Simulation summary

* Ta₂CN [No. 141]: r2SCAN volume of the unit cell 175.5 Å³, number of atoms in the cell 16, volume per atom 10.97 Å³
* WSSe [R3m]: LDA volume of the unit cell (hexagonal axes, Z = 3) 163.3 Å³